Computed values

Q: What does r2SCAN give for NiCuTe4 (space group P2/m)?
A: The unit cell volume is 143.8 Å³ and the number of atoms in the cell is 6.

Task: estimate the r2SCAN result for Al₂PSb (space group No. 160).
Answer: unit cell volume (hexagonal axes, 24 atoms) 594.6 Å³

Task: estimate the LAK result for IrSn2 (space group Fm-3m).
Answer: unit cell volume 264.4 Å³ and number of formula units Z 4

Q: What does B3LYP give for tetragonal LaC2 (space group I4/mmm)?
A: The unit cell volume (Z = 2) is 105.9 Å³.

Q: What does vdW-DF3-opt1 give for stannite Cu₂CdGeS₄?
A: The unit cell volume (Z = 2) is 313.1 Å³.

Q: What does r2SCAN+rVV10 give for Al(OH)₃ (space group No. 8)?
A: The unit cell volume (Z = 4) is 206.4 Å³.

Q: What does AM05 give for Pb₂HgZnS₄ (space group No. 156)?
A: The unit cell volume (8 atoms) is 226.3 Å³.

Q: What does SevenNet-0 (machine-learned potential) give for orthorhombic CaZrO₃ (space group No. 62)?
A: The unit cell volume (20 atoms) is 266.5 Å³ and the volume per atom is 13.33 Å³.

Task: estimate the PBEsol result for ZnCdTi3O8 (space group R3m).
Answer: unit cell volume (hexagonal axes, 39 atoms) 464.2 Å³

Task: estimate the r2SCAN result for Lu2Pd (space group I4/mmm).
Answer: unit cell volume 141.8 Å³, number of formula units Z 2 and volume per atom 23.64 Å³

Q: What does PBE give for CeRh₂In (space group No. 225)?
A: The unit cell volume is 307.7 Å³ and the number of atoms in the cell is 16.

Q: What does r2SCAN give for MgAl2Te4 (space group I-4)?
A: The unit cell volume is 460.9 Å³ and the number of formula units Z is 2.

Q: What does r2SCAN give for OsGa₂ (space group No. 139)?
A: The unit cell volume is 84.42 Å³ and the number of formula units Z is 2.

Task: estimate the r2SCAN result for Ba₂LuO₅ (space group No. 13).
Answer: unit cell volume 1097 Å³ and number of formula units Z 8

Q: What does MACE-MPA-0 (machine-learned potential) give for AlTaO₄ (space group No. 12)?
A: The unit cell volume (24 atoms) is 292.6 Å³.

Q: What does PBEsol give for Cs2HfF6 (space group P-3m1)?
A: The unit cell volume (Z = 1) is 174.1 Å³.

Task: estimate the PBEsol result for LiNbRuGe (space group No. 216).
Answer: unit cell volume (16 atoms) 221.6 Å³

Q: What does r2SCAN give for Mg5In (space group R32)?
A: The unit cell volume (hexagonal axes, 18 atoms) is 402.4 Å³.

Task: estimate the LDA result for TiSeTe (space group No. 164).
Answer: unit cell volume (Z = 2) 134.7 Å³ and volume per atom 22.46 Å³

Task: estimate the r2SCAN result for GdCo₄B (space group No. 191).
Answer: unit cell volume (Z = 2) 149.2 Å³

Task: estimate the r2SCAN result for Ti₅Re₄ (space group No. 164).
Answer: unit cell volume 138.2 Å³, number of atoms in the cell 9 and volume per atom 15.36 Å³

Task: estimate the MACE-MPA-0 (machine-learned potential) result for L11-ordered AuCu.
Answer: unit cell volume (hexagonal axes, 6 atoms) 92.33 Å³

Task: estimate the r2SCAN+D3(BJ)-ATM result for CaPdSeO6 (space group P312).
Answer: unit cell volume (Z = 1) 107.8 Å³

Q: What does GFN1-xTB (tight binding) give for InGaAl₅PAs₆ (space group No. 8)?
A: The unit cell volume (Z = 2) is 627.8 Å³.